Crystal  Space group  Functional  Result
monoclinic intermetallic LaY₂Fe₂Ni₇  C2, No. 5  MACE-MPA-0 (machine-learned potential)  unit cell volume 362.8 Å³; number of atoms in the cell 24
rhombohedral Sc₂SiSe  R3̄m, No. 166  SCAN+rVV10  conventional cell volume (hexagonal axes) 245.7 Å³; number of formula units Z 3; volume per atom 20.48 Å³
tetragonal BaO₂  I4/mmm, No. 139  PBE0  unit-cell volume (Z = 2) 99.12 Å³
monoclinic intermetallic Ba₆SrCa₅Mg₄  C2/m, No. 12  r²SCAN  conventional cell volume 1469 Å³; number of atoms in the cell 32
AcOCl  R-3m  r2SCAN+rVV10  unit cell volume (hexagonal axes, Z = 6) 442.6 Å³
monoclinic CdHg₃Se₂Te₂  Pm, No. 6  Stillinger-Weber (force field)  unit cell volume 246.0 Å³; number of formula units Z 1
rock-salt ScS  Fm3̄m, No. 225  HSE06  unit-cell volume (8 atoms) 139.3 Å³
CdPb2Se3  P-3m1  r²SCAN  unit cell volume (Z = 1) 163.0 Å³; volume per atom 27.17 Å³
tetragonal intermetallic RuCu₈  I4/mmm, No. 139  r²SCAN  unit-cell volume 211.7 Å³; number of formula units Z 2; volume per atom 11.76 Å³
Bi2Sb2S3Te3  Cm  PBE+D3(BJ)  cell volume 572.8 Å³; number of formula units Z 2
NaInSbH  P63mc  PBEsol  unit cell volume 193.6 Å³; number of atoms in the cell 8; volume per atom 24.19 Å³
orthorhombic intermetallic BaCa₃Pt  Pmn2₁, No. 31  r2SCAN+rVV10  cell volume (Z = 2) 394.1 Å³